Simulation summary

1. Gd₂LuO₆Sc (space group P2₁/c): PBE unit cell volume (20 atoms) 268.0 Å³
2. GaO₆Sb₃ (space group Cmc2₁): r2SCAN unit cell volume 642.0 Å³, number of formula units Z 4
3. C₄TaTi₃ (space group Cmmm): GFN1-xTB (tight binding) unit cell volume 147.8 Å³, number of atoms in the cell 16
4. C₄Ge₃Si (space group Pm): PBEsol unit cell volume 117.2 Å³, number of formula units Z 1
5. α-GaLiO₂: PBE unit cell volume (hexagonal axes) 109.9 Å³, number of formula units Z 3
6. P₄Se₃ (space group Pnma): rVV10 unit cell volume 744.2 Å³, number of formula units Z 4
7. GaHfZr (space group Ima2): PET-OMAD-S (machine-learned potential) unit cell volume (Z = 4) 233.1 Å³
8. OsAlCl6 (space group R-3m): PET-OMat-S (machine-learned potential) (remark: not the ground state) unit cell volume (hexagonal axes, Z = 3) 881.7 Å³, volume per atom 36.74 Å³
9. AlKTe₂ (space group I4/mcm): r2SCAN unit cell volume 523.8 Å³, number of formula units Z 4
10. InRu₃Ti₂ (space group P4/mmm): r2SCAN+rVV10 unit cell volume (Z = 1) 89.67 Å³
11. CdMnPSr (space group P4/nmm): PET-OMat-S (machine-learned potential) unit cell volume (Z = 2) 180.7 Å³
12. Co₃MgSi₇ (space group R3̄c): r2SCAN unit cell volume (hexagonal axes, 66 atoms) 838.9 Å³
13. MoO₅W (space group I4mm): PET-OMAD-S (machine-learned potential) unit cell volume (Z = 2) 244.5 Å³, volume per atom 17.47 Å³
14. Co₃Cu₃Sn₂ (space group R3m): LDA unit cell volume (hexagonal axes, Z = 3) 333.4 Å³
15. YPtSb (space group F-43m): PBEsol unit cell volume (Z = 4) 278.3 Å³
16. Ge₂STe₃ (space group Cm): r2SCAN+D3(BJ) unit cell volume 404.7 Å³, number of atoms in the cell 12
17. Ir₃Rh (space group Cmmm): HSEsol+SOC unit cell volume 109.1 Å³, number of atoms in the cell 8
18. BaMg3Ag2 (space group P6/mmm): r2SCAN unit cell volume (Z = 3) 459.7 Å³, volume per atom 25.54 Å³
19. Al₃As₇Ga₃In (space group R3m): PBEsol unit cell volume (hexagonal axes, 42 atoms) 986.7 Å³
20. MgS₂Se₂Sn₃ (space group R3m): r2SCAN unit cell volume (hexagonal axes, 24 atoms) 590.4 Å³
21. Hf3TiO8 (space group Pmm2): PET-OMAD-S (machine-learned potential) unit cell volume (12 atoms) 127.5 Å³
22. MgCd4O5 (space group I4/m): r2SCAN unit cell volume 247.4 Å³, number of formula units Z 2
23. Cd₃MgS₄ (space group Pmn2₁): r2SCAN+rVV10 unit cell volume 389.1 Å³, number of formula units Z 2, volume per atom 24.32 Å³
24. CsF₆Fe (space group R3̄m): r2SCAN+rVV10 unit cell volume (hexagonal axes, Z = 3) 393.7 Å³, volume per atom 16.40 Å³